Calculated properties

## BCa$_2$ClN$_2$ (space group No. 62)
r2SCAN results
high-frequency edge of the phonon DOS: 1794 cm-1
centroid of the phonon DOS: 399 cm-1
first-moment Debye temperature: 765 K
maximum phonon gap: 631 cm-1
ZPE: 74.1 meV per atom
specific heat at constant volume at 298 K: 0.740 J/g·K

## Ag$_3$S$_4$Sb (space group No. 31)
r2SCAN results
high-frequency edge of the phonon DOS: 366 cm-1
highest LO phonon frequency at Γ: 364 cm-1
centroid of the phonon DOS: 159 cm-1
first-moment Debye temperature: 304 K
maximum phonon gap: 83 cm-1
ZPE: 29.5 meV per atom

## BiTi$_2$ (space group No. 139)
r2SCAN results
high-frequency edge of the phonon DOS: 269 cm-1
centroid of the phonon DOS: 153 cm-1
first-moment Debye temperature: 294 K
maximum phonon gap: 0 cm-1
ZPE: 28.5 meV per atom
specific heat at constant volume at 298 K: 0.233 J/g·K

## H$_3$LaS$_3$ (space group No. 176)
r2SCAN results
high-frequency edge of the phonon DOS: 2685 cm-1
centroid of the phonon DOS: 596 cm-1
first-moment Debye temperature: 1143 K
maximum phonon gap: 2168 cm-1
ZPE: 110.8 meV per atom
specific heat at constant volume at 298 K: 0.544 J/g·K

## CoLa$_2$NiO$_6$ (space group No. 148)
r2SCAN+U results
high-frequency edge of the phonon DOS: 644 cm-1
highest LO phonon frequency at Γ: 644 cm-1
centroid of the phonon DOS: 314 cm-1
first-moment Debye temperature: 602 K
maximum phonon gap: 0 cm-1
ZPE: 58.3 meV per atom

## Al$_2$As$_2$Sr (space group No. 166)
r2SCAN+rVV10 results
high-frequency edge of the phonon DOS: 432 cm-1
centroid of the phonon DOS: 194 cm-1
first-moment Debye temperature: 371 K
maximum phonon gap: 93 cm-1
ZPE: 36.0 meV per atom
specific heat at constant volume at 298 K: 0.393 J/g·K

## LuRb$_2$S$_4$Sc (space group No. 164)
r2SCAN+rVV10 results
high-frequency edge of the phonon DOS: 361 cm-1
highest LO phonon frequency at Γ: 361 cm-1
centroid of the phonon DOS: 175 cm-1
first-moment Debye temperature: 336 K
maximum phonon gap: 0 cm-1
ZPE: 32.5 meV per atom

## Ba$_3$O$_9$VZr$_2$ (space group No. 12)
r2SCAN+U results
high-frequency edge of the phonon DOS: 794 cm-1
highest LO phonon frequency at Γ: 788 cm-1
centroid of the phonon DOS: 295 cm-1
first-moment Debye temperature: 565 K
maximum phonon gap: 105 cm-1
ZPE: 54.8 meV per atom

## CuIn$_4$MnS$_8$ (space group No. 160)
r2SCAN results
high-frequency edge of the phonon DOS: 369 cm-1
centroid of the phonon DOS: 190 cm-1
first-moment Debye temperature: 364 K
maximum phonon gap: 23 cm-1
ZPE: 35.3 meV per atom
specific heat at constant volume at 298 K: 0.386 J/g·K

## Ba3LaYS6 (space group R-3c)
r2SCAN+rVV10 results
high-frequency edge of the phonon DOS: 316 cm-1
highest LO phonon frequency at Γ: 316 cm-1
centroid of the phonon DOS: 159 cm-1
first-moment Debye temperature: 304 K
maximum phonon gap: 0 cm-1
ZPE: 29.5 meV per atom

## InIrY$_4$ (space group No. 216)
r2SCAN results
high-frequency edge of the phonon DOS: 194 cm-1
centroid of the phonon DOS: 113 cm-1
first-moment Debye temperature: 218 K
maximum phonon gap: 10 cm-1
ZPE: 21.1 meV per atom
specific heat at constant volume at 298 K: 0.220 J/g·K

## F$_2$O$_3$Te$_2$ (space group No. 2)
r2SCAN+rVV10 results
high-frequency edge of the phonon DOS: 796 cm-1
highest LO phonon frequency at Γ: 796 cm-1
centroid of the phonon DOS: 316 cm-1
first-moment Debye temperature: 605 K
maximum phonon gap: 18 cm-1
ZPE: 58.7 meV per atom

## AgF$_6$MgNi (space group No. 15)
r2SCAN+U results
high-frequency edge of the phonon DOS: 549 cm-1
highest LO phonon frequency at Γ: 549 cm-1
centroid of the phonon DOS: 276 cm-1
first-moment Debye temperature: 529 K
maximum phonon gap: 0 cm-1
ZPE: 51.2 meV per atom

## CdF$_8$K$_6$ (space group No. 225)
r2SCAN results
high-frequency edge of the phonon DOS: 360 cm-1
centroid of the phonon DOS: 178 cm-1
first-moment Debye temperature: 341 K
maximum phonon gap: 10 cm-1
ZPE: 33.0 meV per atom
specific heat at constant volume at 298 K: 0.699 J/g·K

## Ga$_7$Pt$_3$ (space group No. 229)
r2SCAN results
high-frequency edge of the phonon DOS: 253 cm-1
centroid of the phonon DOS: 134 cm-1
first-moment Debye temperature: 258 K
maximum phonon gap: 0 cm-1
ZPE: 25.0 meV per atom
specific heat at constant volume at 298 K: 0.223 J/g·K

## MgMn3Te4 (space group P-4m2)
r2SCAN+rVV10 results
high-frequency edge of the phonon DOS: 297 cm-1
highest LO phonon frequency at Γ: 294 cm-1
centroid of the phonon DOS: 136 cm-1
first-moment Debye temperature: 260 K
maximum phonon gap: 54 cm-1
ZPE: 25.2 meV per atom

## HfInO$_6$Ta (space group No. 163)
r2SCAN results
high-frequency edge of the phonon DOS: 752 cm-1
centroid of the phonon DOS: 359 cm-1
first-moment Debye temperature: 689 K
maximum phonon gap: 43 cm-1
ZPE: 66.8 meV per atom
specific heat at constant volume at 298 K: 0.299 J/g·K

## stillwellite-type BBaO$_5$P
r2SCAN results
high-frequency edge of the phonon DOS: 1249 cm-1
highest LO phonon frequency at Γ: 1249 cm-1
centroid of the phonon DOS: 528 cm-1
first-moment Debye temperature: 1014 K
maximum phonon gap: 44 cm-1
ZPE: 98.3 meV per atom

## CaMgSe$_2$ (space group No. 166)
r2SCAN results
high-frequency edge of the phonon DOS: 303 cm-1
highest LO phonon frequency at Γ: 303 cm-1
centroid of the phonon DOS: 158 cm-1
first-moment Debye temperature: 303 K
maximum phonon gap: 0 cm-1
ZPE: 29.4 meV per atom

## CaSr$_3$Te$_4$ (space group No. 65)
r2SCAN+rVV10 results
high-frequency edge of the phonon DOS: 195 cm-1
highest LO phonon frequency at Γ: 195 cm-1
centroid of the phonon DOS: 104 cm-1
first-moment Debye temperature: 200 K
maximum phonon gap: 0 cm-1
ZPE: 19.4 meV per atom

## Br$_{12}$Ca$_5$Ge (space group No. 12)
r2SCAN+rVV10 results
high-frequency edge of the phonon DOS: 258 cm-1
highest LO phonon frequency at Γ: 258 cm-1
centroid of the phonon DOS: 120 cm-1
first-moment Debye temperature: 231 K
maximum phonon gap: 30 cm-1
ZPE: 22.4 meV per atom

## FeRuO4 (space group P21/c)
r2SCAN+U results
remark: may be too low, without LO-TO splitting
high-frequency edge of the phonon DOS: 765 cm-1

## F$_7$LaSn (space group No. 14)
r2SCAN results
high-frequency edge of the phonon DOS: 632 cm-1
centroid of the phonon DOS: 257 cm-1
first-moment Debye temperature: 494 K
maximum phonon gap: 40 cm-1
ZPE: 47.8 meV per atom
specific heat at constant volume at 298 K: 0.491 J/g·K

## GdGaGe2O7 (space group P21/c)
r2SCAN results
high-frequency edge of the phonon DOS: 910 cm-1
centroid of the phonon DOS: 391 cm-1
first-moment Debye temperature: 750 K
maximum phonon gap: 79 cm-1
ZPE: 72.7 meV per atom
specific heat at constant volume at 298 K: 0.415 J/g·K